DFT results

Within PBEsol+DMFT, tetragonal Ti4O5 (space group I4/m, no. 87) is found to have an electronic specific heat coefficient of 12.510 mJ/(mol K²).
orthorhombic Y6Au2Zn (space group Immm, no. 71) was studied in r²SCAN, where its convex hull distance ΔE_hull equals 76 meV/atom, its E_coh per atom equals 4.16 eV per atom, its DOS at the Fermi level equals 0.86 per eV per atom, its unrenormalized Sommerfeld coefficient γ_0 equals 18.27 mJ/(mol K²), its ρ_calc equals 6.79 g/cm^3 and its formation energy E_f calculated with spin–orbit coupling (SOC) equals -0.514 eV per atom.
trigonal TiAgAl3 (space group P3m1, no. 156) was studied in PBEsol+DMFT, where its electronic specific heat coefficient equals 8.755 mJ/(mol K²).
tetragonal ZrTi2Ru (space group P4/mmm, no. 123) was studied in r²SCAN, where its convex hull distance ΔE_hull equals 63 meV/atom, its E_coh per atom equals 5.71 eV per atom, its DOS at the Fermi level equals 0.88 per eV per atom, its unrenormalized Sommerfeld coefficient γ_0 equals 8.32 mJ/(mol K²) and its ρ_calc equals 6.99 g/cm^3.
tetragonal RuPt3 (space group P4/nmm, no. 129) was studied in r²SCAN, where its convex hull distance ΔE_hull equals 2 meV/atom, its E_coh per atom equals 5.85 eV per atom, its DOS at the Fermi level equals 1.33 per eV per atom, its unrenormalized Sommerfeld coefficient γ_0 equals 12.56 mJ/(mol K²), its ρ_calc equals 19.2 g/cm^3 and its formation energy E_f calculated with spin–orbit coupling (SOC) equals -0.013 eV per atom.
LaZn2PN4 (space group I-42m) (temperature: 300) was studied in PET-OMat, anharmonic (SCPH), at 300 K, on a structure that the potential relaxed and DFT didn't, where its mean atomic volume at 300 K by SCPH with a machine-learned force field (MLFF) equals 12.35 Å³ per atom and its vibrational entropy at 300 K from SCPH with a machine-learning potential equals 157.6 J/(mol K).
Within r²SCAN, orthorhombic AgBF4 (silver(I) tetrafluoroborate) (space group Pnma, no. 62) is found to have a constant-volume heat capacity at 50 K of 44.4 J/(mol K), a constant-volume heat capacity at 100 K of 67.2 J/(mol K), a constant-volume heat capacity at 200 K of 92.4 J/(mol K), a constant-volume heat capacity at 298 K of 108.6 J/(mol K), a constant-volume heat capacity at 600 K of 133.2 J/(mol K) and a constant-volume heat capacity at 1000 K of 142.8 J/(mol K).
orthorhombic SnVS3 (space group Pnma, no. 62) was studied in r2SCAN+rVV10, where its phonon entropy at 50 K equals 21.0 J/(mol K), its phonon entropy at 100 K equals 55.0 J/(mol K), its phonon entropy at 200 K equals 115.5 J/(mol K), its phonon entropy at 298 K equals 159.0 J/(mol K), its phonon entropy at 600 K equals 242.5 J/(mol K) and its phonon entropy at 1000 K equals 305.0 J/(mol K).
monoclinic NbVSi4 (space group P2, no. 3) was studied in r²SCAN, where its convex hull distance ΔE_hull equals 30 meV/atom, its E_coh per atom equals 5.43 eV per atom, its DOS at the Fermi level equals 0.44 per eV per atom, its unrenormalized Sommerfeld coefficient γ_0 equals 6.18 mJ/(mol K²) and its ρ_calc equals 5.21 g/cm^3.
hexagonal Mo3AsP2 (space group P-62c, no. 190) was studied in PBEsol+DMFT, where its electronic specific heat coefficient equals 7.290 mJ/(mol K²).
Within r²SCAN, Sc4PdAl12 (space group Im-3m) is found to have a convex hull distance ΔE_hull of 33 meV/atom, an E_coh per atom of 4.24 eV per atom, a DOS at the Fermi level of 0.26 per eV per atom, an unrenormalized Sommerfeld coefficient γ_0 of 10.4 mJ/(mol K²) and a ρ_calc of 3.45 g/cm^3.
tetragonal LaCoP (space group I4_1md, no. 109) ((001) biaxial strain, ε = -1.6%) was studied in PBEsol+DMFT, where its electronic specific heat coefficient equals 10.764 mJ/(mol K²).
Within PET-OMAD-S (machine-learned potential), trigonal Sr2CaS3 (space group P-3m1, no. 164) is found to have a lowest zone-center optical phonon frequency (negative if imaginary) of 90.75 1/cm, a mean coefficient of linear thermal expansion at T = 300 K of 14.02 ppm/°C, a linear thermal expansion coefficient perpendicular to the c axis at 300 K of 12.96 ppm/°C, a linear thermal expansivity along c at 300 K of 16.16 ppm/°C, an overall Grueneisen parameter (T = 300 K) of 1.483 and an isobaric heat capacity at 300 K of 143.58 J/(mol K).
When NdTe (Fm-3m) is measured, the standard entropy is 23.3 cal/(mol K) (298 K). rock-salt neodymium monotelluride (NdTe) was studied in r2SCAN+rVV10, where its phonon entropy at 50 K equals 18.8 J/(mol K), its phonon entropy at 100 K equals 43.2 J/(mol K), its phonon entropy at 200 K equals 74.4 J/(mol K), its phonon entropy at 298 K equals 93.6 J/(mol K), its phonon entropy at 600 K equals 128.0 J/(mol K) and its phonon entropy at 1000 K equals 153.4 J/(mol K).
cubic Pu3Pb (space group Pm-3m, no. 221) was studied in r²SCAN, where its convex hull distance ΔE_hull equals 0.0 meV/atom, its E_coh per atom equals 3.60 eV per atom, its DOS at the Fermi level equals 2.31 per eV per atom, its unrenormalized Sommerfeld coefficient γ_0 equals 21.84 mJ/(mol K²), its ρ_calc equals 13.97 g/cm^3 and its formation energy E_f calculated with spin–orbit coupling (SOC) equals -0.410 eV per atom.
Within r²SCAN, monoclinic Sr2Ir3Zn9 (space group C2/c, no. 15) is found to have a convex hull distance ΔE_hull of 43 meV/atom, an E_coh per atom of 3.04 eV per atom, a DOS at the Fermi level of 0.43 per eV per atom, an unrenormalized Sommerfeld coefficient γ_0 of 14.1 mJ/(mol K²), a ρ_calc of 9.01 g/cm^3 and a formation energy E_f calculated with spin–orbit coupling (SOC) of -0.304 eV per atom.
monoclinic K2Te5 (space group C2/m, no. 12) was studied in PET-OMAD-S (machine-learned potential), where its lowest zone-center optical phonon frequency (negative if imaginary) equals 51.92 1/cm, its mean coefficient of linear thermal expansion at T = 300 K equals 20.28 ppm/°C, its overall Grueneisen parameter (T = 300 K) equals 1.001, its isobaric heat capacity at 300 K equals 175.14 J/(mol K) and its entropy (298.15 K) equals 350.42 J/(mol K).
PdCuIn (space group I4mm) was studied in r²SCAN, where its convex hull distance ΔE_hull equals 100 meV/atom, its E_coh per atom equals 3.75 eV per atom, its DOS at the Fermi level equals 0.32 per eV per atom, its unrenormalized Sommerfeld coefficient γ_0 equals 2.25 mJ/(mol K²) and its ρ_calc equals 10.09 g/cm^3.
Within PET-OMAD-S (machine-learned potential), orthorhombic SnPtSe4 (space group Imma, no. 74) is found to have a lowest zone-center optical phonon frequency (negative if imaginary) of 47.77 1/cm, a mean coefficient of linear thermal expansion at T = 300 K of 3.904 ppm/°C, an overall Grueneisen parameter (T = 300 K) of 0.256, an isobaric heat capacity at 300 K of 142.92 J/(mol K) and an entropy (298.15 K) of 221.70 J/(mol K).
βII-lithium manganese orthosilicate (Li2MnSiO4) was studied in r2SCAN+U, where its phonon entropy at 50 K equals 5.6 J/(mol K), its phonon entropy at 100 K equals 23.2 J/(mol K), its phonon entropy at 200 K equals 71.2 J/(mol K), its phonon entropy at 298 K equals 119.2 J/(mol K), its phonon entropy at 600 K equals 230.4 J/(mol K) and its phonon entropy at 1000 K equals 325.6 J/(mol K).
tetragonal YCoB (space group P4/nmm, no. 129) was studied in r2SCAN+rVV10, where its convex hull distance ΔE_hull equals 0.0 meV/atom, its E_coh per atom equals 5.68 eV per atom, its DOS at the Fermi level equals 0.43 per eV per atom, its unrenormalized Sommerfeld coefficient γ_0 equals 3.06 mJ/(mol K²) and its ρ_calc equals 5.63 g/cm^3.
Within r²SCAN, orthorhombic Y2OsB6 (space group Pbam, no. 55) is found to have a convex hull distance ΔE_hull of 0.0 meV/atom, an E_coh per atom of 6.66 eV per atom, a DOS at the Fermi level of 0.07 per eV per atom, an unrenormalized Sommerfeld coefficient γ_0 of 1.44 mJ/(mol K²), a ρ_calc of 7.45 g/cm^3 and a formation energy E_f calculated with spin–orbit coupling (SOC) of -0.709 eV per atom.
rhombohedral Zr6CBi (space group R-3, no. 148) was studied in r²SCAN, where its convex hull distance ΔE_hull equals 68 meV/atom, its E_coh per atom equals 5.88 eV per atom, its DOS at the Fermi level equals 0.42 per eV per atom, its unrenormalized Sommerfeld coefficient γ_0 equals 7.92 mJ/(mol K²), its ρ_calc equals 7.44 g/cm^3 and its formation energy E_f calculated with spin–orbit coupling (SOC) equals -0.363 eV per atom.
cubic Lu2PtPd (space group Fm-3m, no. 225) was studied in PET-OMAD-S (machine-learned potential), where its lowest zone-center optical phonon frequency (negative if imaginary) equals 66.62 1/cm, its mean coefficient of linear thermal expansion at T = 300 K equals 13.52 ppm/°C, its overall Grueneisen parameter (T = 300 K) equals 2.268, its isobaric heat capacity at 300 K equals 101.04 J/(mol K) and its entropy (298.15 K) equals 198.64 J/(mol K).
hexagonal Zr3C2P (space group P6_3/mmc, no. 194) was studied in r²SCAN, where its convex hull distance ΔE_hull equals 10 meV/atom, its E_coh per atom equals 7.12 eV per atom, its DOS at the Fermi level equals 0.25 per eV per atom, its unrenormalized Sommerfeld coefficient γ_0 equals 3.54 mJ/(mol K²) and its ρ_calc equals 6.11 g/cm^3.
V2Co9Ga (space group P4/mmm) was studied in r²SCAN, where its convex hull distance ΔE_hull equals 107 meV/atom, its E_coh per atom equals 4.59 eV per atom, its DOS at the Fermi level equals 0.73 per eV per atom, its unrenormalized Sommerfeld coefficient γ_0 equals 20.5 mJ/(mol K²) and its ρ_calc equals 8.80 g/cm^3.
Within r2SCAN+rVV10, Cs6InAs3 (space group P21/m) is found to have a phonon entropy at 50 K of 140 J/(mol K), a phonon entropy at 100 K of 279 J/(mol K), a phonon entropy at 200 K of 441 J/(mol K), a phonon entropy at 298 K of 538 J/(mol K), a phonon entropy at 600 K of 711 J/(mol K) and a phonon entropy at 1000 K of 838 J/(mol K).
rhombohedral CaCdO2 (space group R-3m, no. 166) was studied in PET-OMAD-S (machine-learned potential), where its lowest zone-center optical phonon frequency (negative if imaginary) equals 132.0 1/cm, its mean coefficient of linear thermal expansion at T = 300 K equals 12.45 ppm/°C, its linear thermal expansion coefficient perpendicular to the c axis at 300 K equals 5.569 ppm/°C, its linear thermal expansivity along c at 300 K equals 26.21 ppm/°C, its overall Grueneisen parameter (T = 300 K) equals 1.663 and its isobaric heat capacity at 300 K equals 88.32 J/(mol K).
Within r²SCAN, SrCaF4 (space group P4/mmm) is found to have a phonon entropy at 50 K of 7.2 J/(mol K), a phonon entropy at 100 K of 36.0 J/(mol K), a phonon entropy at 200 K of 100.8 J/(mol K), a phonon entropy at 298 K of 151.2 J/(mol K), a phonon entropy at 600 K of 249.6 J/(mol K) and a phonon entropy at 1000 K of 324.6 J/(mol K).
Within r²SCAN, cubic BaNiAl (space group P2_13, no. 198) is found to have a convex hull distance ΔE_hull of 233 meV/atom, an E_coh per atom of 3.65 eV per atom, a DOS at the Fermi level of 0.73 per eV per atom, an unrenormalized Sommerfeld coefficient γ_0 of 5.19 mJ/(mol K²) and a ρ_calc of 4.86 g/cm^3.
Mg5Rh2Ir (space group I4/mmm) was studied in r²SCAN, where its convex hull distance ΔE_hull equals 59 meV/atom, its E_coh per atom equals 3.68 eV per atom, its DOS at the Fermi level equals 0.34 per eV per atom, its unrenormalized Sommerfeld coefficient γ_0 equals 6.40 mJ/(mol K²), its ρ_calc equals 6.89 g/cm^3 and its formation energy E_f calculated with spin–orbit coupling (SOC) equals -0.354 eV per atom.
rhombohedral HfMoC2 (space group R3m, no. 160) was studied in PBEsol+DMFT, where its electronic specific heat coefficient equals 0.376 mJ/(mol K²).